Crystal  Symmetry  Functional  Result
Bi3 Gd1 O6  I-42m, no. 121  r2SCAN+rVV10  cell volume V 1351 Å³; number of formula units Z 8; volume per atom 16.89 Å³
δ-molybdenum mononitride  P63mc, no. 186  PBEsol  cell volume V (16 atoms) 157.3 Å³
Rb5PdO2Te  P4/mmm  r2SCAN+rVV10  cell volume V 295.7 Å³; number of atoms in the cell 9
half-Heusler LiGaSi  -  AM05  cell volume V 202.3 Å³; number of atoms in the cell 12